DFT results

CuOPY (P4/nmm, #129) by DFT-r2SCAN => EFG tensor eigenvalue Vzz for P -1.50 ×10²¹ V/m², ηQ(P) 0.00, EFG tensor eigenvalue Vzz for O 1.43 ×10²¹ V/m², ηQ(O) 0.00, O quadrupolar coupling magnitude 0.886 MHz, highest zero-field quadrupole resonance frequency of the O nuclei 0.266 MHz
BiITe (P63mc, #186) by r2SCAN+rVV10 shifted to the HSE06 gap => calculated blueshift of the absorption onset from the bandgap 0.08 eV, E_onset (direct absorption, α = 10/μm) 2.24 eV, direct absorption coefficient at 589 nm 3.7 per μm, ideal PCE at 0.5 μm absorber thickness (direct transitions only) 25.4 %
SrAg2ZrCl8 (P-1) by r2SCAN+rVV10 => electron DOS mass mde 3.8 m₀, conduction band effective density of states Nc at room temperature 1.9e+20 per cm³, gap to the next-higher conduction band 0.06 eV, effective hole mass 5.5 m₀, valence-band density-of-states effective mass 8.4 m₀, effective density of states for holes at room temperature 6.1e+20 per cm³
Sc4MgPd2Zn (R-3m) by DFT-r2SCAN => Sc–Zn nearest-neighbor distance 2.80 Å, Sc–Pd nearest-neighbor distance 2.83 Å, Sc–Mg nearest-neighbor distance 2.95 Å
Ga(010) on Mg-ended KMgF3(001) (cubic perovskite structure) by r2SCAN+rVV10 (remark: this method failed a lab check: a work of adhesion's change between two substrates) => ideal work of separation (W_sep) 0.26 J m⁻², adhesion work (no more than twice the surface energy of the metal) 0.26 J m⁻², Young contact angle θY 143 deg
YTa3O9 (P21/m), electrons by r2SCAN+SOC => S (300 K, doping 1e+18 cm⁻³) -568 μV/K, S (300 K, doping 1e+19 cm⁻³) -372 μV/K, S (300 K, doping 1e+20 cm⁻³) -198 μV/K, S (300 K, doping 1e+21 cm⁻³) -66 μV/K
CSi7 (P-43m, #215), (2 1 1)-oriented surface by DFT-r2SCAN => γ_surf 1.23 J m⁻²
Cu2TiS3 (Cc) by PET-OMAD-S (machine-learned potential) => formation energy from the elements -0.76 eV atom⁻¹